## Sr2CaPd2Pt7 [R-3m]
r²SCAN results
E_hull: 40 meV per atom
cohesive energy of the solid: 5.24 eV atom⁻¹
DOS at the Fermi level: 0.56 per eV per atom
bare electronic specific heat coefficient γ: 15.8 mJ/(mol K²)
ρ: 13.09 g/cc
formation energy with SOC: -0.740 eV atom⁻¹